At the r2SCAN meta-GGA level, MgZnS2 (P-4m2, no. 115) shows an isochoric heat capacity CV at T = 50 K of 20.0 J/(mol K), an isochoric heat capacity CV at T = 100 K of 46.8 J/(mol K), an isochoric heat capacity CV at T = 200 K of 77.6 J/(mol K), an isochoric heat capacity CV at T = 298 K of 88.4 J/(mol K), an isochoric heat capacity CV at T = 600 K of 96.8 J/(mol K) and an isochoric heat capacity CV at T = 1000 K of 98.8 J/(mol K).